First-principles data

Task: estimate the r²SCAN+rVV10 result for an orthorhombic AgCuS(010)/cubic NaCl(100) junction.
Answer: interfacial work of separation 0.24 J/m2, shortest interatomic distance across the interface 2.80 Å and interfacial dipole energy 0.12 eV

Task: estimate the r²SCAN+rVV10 result for a cubic SrTiO3(110)/tetragonal SnO2(110) junction.
Answer: interfacial work of separation 1.07 J/m2, shortest interatomic distance across the interface 2.03 Å and interfacial dipole energy -1.05 eV

Q: What does r²SCAN+rVV10 give for a cubic LuS(100)/cubic CaS(100) junction (remark: this method failed a lab check: work of separation)?
A: The interfacial work of separation is 0.49 J/m2.

Task: estimate the r²SCAN+rVV10 result for a Mn5Si3-type Y5Si3(10-10)/cubic TiN(100) junction.
Answer: interfacial work of separation 1.68 J/m2, shortest interatomic distance across the interface 2.31 Å and contact potential difference 0.18 eV

Task: estimate the r²SCAN+rVV10 result for a cubic NaBr(100)/monoclinic Al2O3(100) junction.
Answer: interfacial work of separation 0.272 J/m2, shortest interatomic distance across the interface 3.07 Å and interfacial dipole energy -0.107 eV

Task: estimate the r²SCAN+rVV10 result for a rhombohedral Bi(01-12)/cubic Ag2O(110) junction (remark: this method failed a lab check: work of separation).
Answer: interfacial work of separation 1.06 J/m2

Task: estimate the r²SCAN+rVV10 result for K(110) on Al-ended Nb2AlC(0001) (211 MAX structure).
Answer: interfacial work of separation 0.80 J/m2, work of adhesion (capped at twice the metal surface energy) 0.26 J/m2, equilibrium wetting angle θ_eq 0 degrees and interfacial separation 3.05 Å

Q: What does r²SCAN+rVV10 give for Pb(111) on CoSi(001) (FeSi structure)?
A: The interfacial work of separation is 1.62 J/m2, the work of adhesion (capped at twice the metal surface energy) is 0.93 J/m2, the equilibrium wetting angle θ_eq is 0 degrees and the interfacial separation is 2.20 Å.